Simulation summary

| Crystal | Symmetry | Case | Theory | Result |
|---|---|---|---|---|
| Fe6GeB2 | Immm | - | DFT (r2SCAN) | average Bader charge of Fe 0.31 e; average Bader charge of Ge -0.41 e; average Bader charge of B -0.72 e |
| TaRbTeO6 | No. 74 | - | DFT (r2SCAN) | 5p orbital population per Te atom (occupied states) 1.2; Te 5p-band center vs. VBM (occupied states) -5.62 eV; 2p orbital population per O atom (occupied states) 5.0; O 2p-band center vs. VBM (occupied states) -2.23 eV |
| RhEuF6 | No. 2 | - | DFT (r2SCAN) | hull distance 56 meV per atom; E_coh 4.46 eV/atom; ρ 5.16 g/cm³ |
| Ag2InBO4 | I-4 | - | hybrid DFT (HSE06) | computed band-gap energy 1.4 eV |
| Zn2Au4CuGe | No. 166 | - | DFT (r2SCAN) | 3d orbital population per Cu atom (occupied states) 9.8; normalized first moment of the occupied Cu 3d projected density of states about EF -2.67 eV; 5d orbital population per Au atom (occupied states) 9.7; normalized first moment of the occupied Au 5d projected density of states about EF -5.08 eV; 3d orbital population per Zn atom (occupied states) 10; normalized first moment of the occupied Zn 3d projected density of states about EF -7.95 eV |
| FeSbP4O14 | No. 33 | - | r2SCAN+U | hull distance 6 meV per atom; ρ 3.52 g/cm³; ΔEf with SOC -2.212 eV/atom |
| CrRu3 | P63/mmc | 99Ru Mössbauer spectrum | DFT (r2SCAN) | Ru isomer shift relative to Ru metal 0.05 mm/s; Ru quadrupole coupling constant 0.03 mm/s; EFG Vzz (Ru) 0.41 ×10²¹ V/m²; η of the EFG at Ru 0.49 |
| Hf2Mn2Ga | P4/mbm | - | DFT (r2SCAN) | resistivity–mean free path product along the worst axis 19.6 ×10⁻¹⁶ Ω m²; transport spin polarization 50 % |